Simulation summary

Calculations on Zr$_{2}$Ir (#140) with DFT (PBEsol) yield a DOS near E$_{F}$ (about ±0.2 eV) of 1.192 states/eV per atom.
Calculations on MgIn$_{15}$Bi$_{4}$ (#123) with r²SCAN+rVV10 yield a number of electrons in occupied 6p states per Bi atom of 3.1 and a mean energy of the filled bismuth 6p states measured from the Fermi level of -2.73 eV.
Calculations on Ni$_{4}$Pt$_{3}$ (#71) with r2SCAN meta-GGA yield a mean atomic volume of 12.8 Å³/atom.
Calculations on MgFeCrO$_{4}$ (#74) with r2SCAN meta-GGA yield a mean atomic volume of 10.5 Å³/atom.